Computed values

Q: What does RPBE give for the (010) surface plane of CrP₂ [Cmc2₁] (slab: large)?
A: The C adsorption energy (RPBE) is 3.00 eV, the O adsorption energy (RPBE) is 0.40 eV and the carbon adsorption energy minus oxygen adsorption energy calculated with the RPBE functional is 2.60 eV.

Task: estimate the RPBE result for the (111) surface plane of FeCoNi₂ [P4/mmm] (slab: large).
Answer: C adsorption energy (RPBE) 2.11 eV, O adsorption energy (RPBE) -0.09 eV and carbon adsorption energy minus oxygen adsorption energy calculated with the RPBE functional 2.20 eV